formula, space group, case, theory, result
Ga2RuSc6, P-62m, -, r2SCAN meta-GGA, per-atom electron population of the occupied Ga(4p) states 2.8; DOS-weighted average of E − E_F over occupied Ga 4p states -1.79 eV
ordered Sr0.5Ca0.5PdSn2(100) slab, Amm2, "outermost layer a half layer of Sn, subsurface Sn and CaPd", r2SCAN meta-GGA, electron work function 4.48 eV